Calculated properties

LiCd₂InTe₄ in #31 by HSE06 => ΔH_f -0.68 eV atom⁻¹
γ2-Cr₅Al₈, (10-11) surface, outermost layer Al, subsurface Al and 2 Cr by r2SCAN => workfunction 4.49 eV
K₅AtCl₄ in #166 by r2SCAN+rVV10 => mean net atomic charge of K from Bader analysis 0.84 e, mean net atomic charge of At from Bader analysis -0.79 e, mean net atomic charge of Cl from Bader analysis -0.85 e
Ba₂MgS₂I₂ in #139 by PBEsol => wavenumber of the lowest-lying optical phonon at the Brillouin zone centre (negative if imaginary) 52.75 cm⁻¹, relative permittivity ε_r (electronic contribution, averaged over directions) 4.971, isotropic average of the lattice thermal conductivity tensor at room temperature 1.550 W/mK, lattice thermal conductivity perpendicular to the c axis at room temperature 2.017 W/mK, average lattice thermal conductivity of the isotopically pure crystal at room temperature 1.574 W/mK, direction-averaged n(0) 2.230
P21/m TaSe3(001) on Pnma SrCaSn(100) by r2SCAN+rVV10 (remark: this method failed a lab check: work of separation) => work of separation (WoS) 1.16 J/m²
TiAuZn in #194 by r2SCAN => elastic stiffness constant C11 262 GPa, elastic stiffness constant C12 114 GPa, elastic stiffness constant C13 86.8 GPa, elastic stiffness constant C33 153 GPa, elastic stiffness constant C44 32.0 GPa
La₂InSn₉ in #123 by r2SCAN => unsigned quadrupole coupling constant (QCC) of In 29.9 MHz, highest In NQR frequency 4.99 MHz
Ca₂Zn₃Al in #8 by PBEsol (remark: without LO-TO splitting) => highest phonon wavenumber at q = 0 (without LO–TO splitting) 275 cm⁻¹
hafnium tungstate (HfW₂O₈) in #15 by r2SCAN => V/N 12.8 Å³ per atom
Y₂Pt₆B in #225 by PBEsol (remark: without LO-TO splitting) => highest phonon wavenumber at q = 0 (without LO–TO splitting) 534 cm⁻¹
Ba₆SbI₃Br₂ in #12 by r2SCAN+rVV10 => unsigned quadrupole coupling constant (QCC) of Br 9.25 MHz, highest Br NQR frequency 4.65 MHz
YScTeSe in #160 by r2SCAN => V/N 24.7 Å³ per atom